Computed values

SbB5N6 (space group P-6m2)
functional: PBE+D3(BJ)
conventional cell volume: 132.1 Å³
number of atoms in the cell: 12

ZrIrGa5 (space group P4/mmm, #123)
functional: PBEsol
conventional cell volume: 117.6 Å³
number of formula units Z: 1

Sc2CoAl3 (space group P6_3/mmc, #194)
functional: PBE
conventional cell volume: 200.5 Å³
number of atoms in the cell: 12

WPN (space group P-6m2, #187)
functional: HSE06
conventional cell volume (6 atoms): 72.90 Å³
volume per atom: 12.15 Å³

TiVMo6 (space group P4/mmm, #123)
functional: r²SCAN+SOC
conventional cell volume (8 atoms): 122.2 Å³
volume per atom: 15.28 Å³

Ni2RhAl (space group P4/mmm, #123)
functional: PBEsol
conventional cell volume (4 atoms): 47.40 Å³

Au4Sn (space group R-3m, #166)
functional: vdW-DF-cx
conventional cell volume (hexagonal axes, 15 atoms): 276.4 Å³

Ba2NiAgN (space group P4/mmm, #123)
functional: r²SCAN
conventional cell volume: 119.9 Å³
number of atoms in the cell: 5

Sn3PtS7Te (space group R3m, #160)
functional: HSE06
conventional cell volume (hexagonal axes): 871.8 Å³
number of formula units Z: 3
volume per atom: 24.22 Å³

cadmium(II) selenide (space group P6_3mc, #186)
functional: PBEsol
conventional cell volume (Z = 8): 452.9 Å³

TaCoAg2Al4 (space group P4/mmm, #123)
functional: PBEsol
conventional cell volume: 121.5 Å³
number of atoms in the cell: 8
volume per atom: 15.19 Å³

ordered Ba0.5Ca0.5S (space group P-3m1, #164)
functional: r²SCAN
conventional cell volume (72 atoms): 2007 Å³